{"compound": "SrS3", "space_group": "P-42_1m", "system": "substitutional Cl on the S site (ClS), 4e site (0.18, 0.68, 0.47)", "method": "r2SCAN with HSE06 band edges", "(0/-1) CTL above the VBM [eV]": 1.32, "(0/-1) CTL below the CBM [eV]": 1.27}
{"compound": "amorphous Si3N4", "system": "Ge on Si's site, mean over sites", "method": "HSE06 hybrid DFT", "remark": "this method failed its lab check in oxides; a learned potential made the glass; the carrier often lies away from the defect", "(0/-2) CTL above the VBM [eV]": 2.95, "(0/-2) CTL below the CBM [eV]": 1.26}
{"compound": "α-Al2O3", "space_group": "R-3c", "system": "Ca on Al's site next to Cl on O's site", "method": "r2SCAN meta-GGA", "remark": "Ca_Al–Cl_O(-2) has rearranged away from the named sites; the host may rearrange around Ca_Al–Cl_O(-2); at or just beyond a band edge in HSE06", "(0/-2) CTL above the VBM [eV]": 7.45}
{"compound": "wolframite-type MgMoO4", "space_group": "P2/c", "system": "substitutional Co on the Mg site (CoMg)", "method": "DD-RSH-CAM", "remark": "further charges may be stable", "(+3/+1) CTL above the VBM [eV]": 0.55, "(+3/+1) CTL below the CBM [eV]": 4.50, "(+1/0) CTL above the VBM [eV]": 2.11, "(+1/0) CTL below the CBM [eV]": 2.94}
{"compound": "RhTe6I3", "space_group": "R-3c", "system": "substitutional O on the I site (OI)", "method": "r2SCAN+rVV10 with HSE06 band edges", "remark": "further charges may be stable", "(0/-1) CTL above the VBM [eV]": 0.39, "(0/-1) CTL below the CBM [eV]": 1.04}
{"compound": "C2H9BKN", "space_group": "P2_1/c", "system": "H vacancy (VH), 4e site (0.1, 0.54, 0.23)", "method": "HSE06 hybrid DFT", "remark": "further charges may be stable", "(+1/0) CTL above the VBM [eV]": 2.61, "(+1/0) CTL below the CBM [eV]": 2.41, "(0/-1) CTL above the VBM [eV]": 4.52, "(0/-1) CTL below the CBM [eV]": 0.50}
{"compound": "Ge3TeSe2", "space_group": "P3m1", "system": "substitutional N on the Se site (NSe), 1b site (1/3, 2/3, 0.8)", "method": "r2SCAN+rVV10 with HSE06 band edges", "(0/-1) CTL above the VBM [eV]": 0.00, "(0/-1) CTL below the CBM [eV]": 0.69}
{"compound": "Ac3Si2S8I", "space_group": "C2/c", "system": "S vacancy (VS), 8f site, fractional coordinates 0.22, 0.43, 0.41", "method": "HSE06 hybrid DFT", "remark": "further charges may be stable", "(+2/0) CTL above the VBM [eV]": 1.62, "(+2/0) CTL below the CBM [eV]": 2.39, "(0/-2) CTL above the VBM [eV]": 3.67, "(0/-2) CTL below the CBM [eV]": 0.34}
{"compound": "monoclinic HfO2", "system": "H interstitial defect (H_i)", "method": "r2SCAN meta-GGA", "(+1/-1) CTL above the VBM [eV]": 3.25}
{"compound": "AgZn2GaO4", "space_group": "I-42m", "system": "substitutional Sr on the Ag site (SrAg)", "method": "r2SCAN with HSE06 band edges", "remark": "further charges may be stable", "(+1/0) CTL above the VBM [eV]": 1.62, "(+1/0) CTL below the CBM [eV]": 0.03}
{"compound": "HfSiO4", "space_group": "I41/amd", "system": "interstitial As", "method": "DD-RSH-CAM", "(+5/+3) CTL above the VBM [eV]": 3.20, "(+5/+3) CTL below the CBM [eV]": 5.71, "(+3/+1) CTL above the VBM [eV]": 4.46, "(+3/+1) CTL below the CBM [eV]": 4.45, "(+1/0) CTL above the VBM [eV]": 5.28, "(+1/0) CTL below the CBM [eV]": 3.64}
{"compound": "Ca2Zr3O8", "space_group": "C2/m", "system": "Zr self-interstitial (Zr_i)", "method": "r2SCAN with HSE06 band edges", "remark": "further charges may be stable", "(+4/+3) CTL above the VBM [eV]": 3.75, "(+4/+3) CTL below the CBM [eV]": 1.65, "(+3/+2) CTL above the VBM [eV]": 4.38, "(+3/+2) CTL below the CBM [eV]": 1.01, "(+2/+1) CTL above the VBM [eV]": 4.42, "(+2/+1) CTL below the CBM [eV]": 0.97}